Calculated properties

Task: estimate the r²SCAN+rVV10 shifted to the HSE06 gap result for Tm2SmRb3Te6 (space group No. 12) (remark: 4f levels left out).
Answer: computed absorption onset relative to the band gap 0.94 eV, E_onset (direct absorption, α = 10/μm) 2.97 eV, α at 589 nm (direct transitions only) 0.00 per μm and ideal solar conversion efficiency of a 0.5 micron thick PV cell without phonon-assisted absorption 3.9 %

Task: estimate the r²SCAN+rVV10 shifted to the HSE06 gap result for CsBeUS4 (space group P21/m).
Answer: computed absorption onset relative to the band gap 0.00 eV, E_onset (direct absorption, α = 10/μm) 1.47 eV, α at 589 nm (direct transitions only) 9.6 per μm and ideal solar conversion efficiency of a 0.5 micron thick PV cell without phonon-assisted absorption 31.7 %

Q: What does r²SCAN shifted to the HSE06 gap give for RbSn (space group I41/acd)?
A: The computed absorption onset relative to the band gap is 0.25 eV, the E_onset (direct absorption, α = 10/μm) is 1.76 eV, the α at 589 nm (direct transitions only) is 38 per μm and the ideal solar conversion efficiency of a 0.5 micron thick PV cell without phonon-assisted absorption is 27.3 %.

Task: estimate the r²SCAN shifted to the HSE06 gap result for CuGeSbO5 (space group C2/c).
Answer: computed absorption onset relative to the band gap 0.15 eV, α at 589 nm (direct transitions only) 14 per μm and ideal solar conversion efficiency of a 0.5 micron thick PV cell without phonon-assisted absorption 20.9 %

Task: estimate the r²SCAN+rVV10 shifted to the HSE06 gap result for Ba2Ge2Se5 (space group Pnma).
Answer: computed absorption onset relative to the band gap 0.07 eV, E_onset (direct absorption, α = 10/μm) 2.38 eV, α at 589 nm (direct transitions only) 2.1 per μm and ideal solar conversion efficiency of a 0.5 micron thick PV cell without phonon-assisted absorption 20.0 %

Task: estimate the r²SCAN+U+rVV10 shifted to the HSE06 gap result for MnLi2KBr6 (space group No. 2).
Answer: computed absorption onset relative to the band gap 0.03 eV, E_onset (direct absorption, α = 10/μm) 1.73 eV, α at 589 nm (direct transitions only) 12 per μm and ideal solar conversion efficiency of a 0.5 micron thick PV cell without phonon-assisted absorption 26.4 %

Q: What does r²SCAN+rVV10 shifted to the HSE06 gap give for NpAc2Cs3Se6 (space group No. 12)?
A: The computed absorption onset relative to the band gap is 0.15 eV, the E_onset (direct absorption, α = 10/μm) is 3.95 eV, the α at 589 nm (direct transitions only) is 0.00 per μm and the ideal solar conversion efficiency of a 0.5 micron thick PV cell without phonon-assisted absorption is 12.6 %.

Task: estimate the r²SCAN shifted to the HSE06 gap result for AmNpO5 (space group No. 15).
Answer: computed absorption onset relative to the band gap 0.26 eV, E_onset (direct absorption, α = 10/μm) 2.71 eV, α at 589 nm (direct transitions only) 1.6 per μm and ideal solar conversion efficiency of a 0.5 micron thick PV cell without phonon-assisted absorption 16.6 %

Task: estimate the r²SCAN shifted to the HSE06 gap + spin-orbit coupling result for Pb2SeBr2 (space group R-3m).
Answer: computed absorption onset relative to the band gap 0.13 eV, E_onset (direct absorption, α = 10/μm) 2.42 eV, α at 589 nm (direct transitions only) 2.7 per μm and ideal solar conversion efficiency of a 0.5 micron thick PV cell without phonon-assisted absorption 27.6 %

Q: What does r²SCAN+rVV10 shifted to the HSE06 gap give for BiAgCaTe3 (space group No. 11)?
A: The computed absorption onset relative to the band gap is 0.38 eV, the E_onset (direct absorption, α = 10/μm) is 2.08 eV, the α at 589 nm (direct transitions only) is 12 per μm and the ideal solar conversion efficiency of a 0.5 micron thick PV cell without phonon-assisted absorption is 20.9 %.

Q: What does r²SCAN shifted to the HSE06 gap give for MgBi4O8 (space group No. 1)?
A: The computed absorption onset relative to the band gap is 0.06 eV, the E_onset (direct absorption, α = 10/μm) is 2.51 eV, the α at 589 nm (direct transitions only) is 0.00 per μm and the ideal solar conversion efficiency of a 0.5 micron thick PV cell without phonon-assisted absorption is 18.6 %.

Task: estimate the r²SCAN+rVV10 shifted to the HSE06 gap result for UAgCsS3 (space group No. 63).
Answer: computed absorption onset relative to the band gap 0.22 eV, E_onset (direct absorption, α = 10/μm) 2.61 eV, α at 589 nm (direct transitions only) 0.00 per μm and ideal solar conversion efficiency of a 0.5 micron thick PV cell without phonon-assisted absorption 12.1 %